Calculated properties

Compound, Space group, System, Method, Remark, Computed smallest direct gap [eV], observed
Mg₂ScTaO₆, "R3, #146", "(0001) biaxial strain, ε = +0.75%", AM05, -, 4.474, -
TlCl, "Fm3̄m, #225", "(001) face, t_film = 15.8 Å", HSE06, -, 3.498, bulk TlCl (Pm-3m): smallest direct gap = 3.42 eV
SrLa₂SnO₆, "R3̄, #148", "uniaxial ε_[112̄0] = -4.5%, ε_⊥ = 0", DD-RSH-CAM, -, 7.484, -
Rb3LaF6, C2/m, -, EV93, -, 6.356, -
CdGaAsSe, "R3m, #160", -, r²SCAN, -, 0.600, -
AlB₂As₃, "P3m1, #156", -, PBEsol, doubtful: the gap is so narrow that the bands may be crossed or inverted, 0.774, -
MgSe, R3m, -1.6% uniaxial strain along [1-100], HSE06, -, 3.660, "unstrained MgSe (zinc blende, F-43m): band gap = 4.05 eV (300 K)"
PdSe₂Br₆, "P1̄, #2", -, evGW@r2SCAN, -, 3.042, -
PbHg2TeSSe, P21, on the lattice of CdHg2TeSSe, HSE06, -, 1.729, -
Pb2ZrO2Se2, I4/mmm, -, r²SCAN, -, 1.989, -
Na6Si2O7, P2/c, +2% biaxial strain in the (001) plane, HSE06, -, 5.109, -
AlHfTaO₆, "P4₂nm, #102", -, GW (G0W0@r2SCAN), -, 4.625, -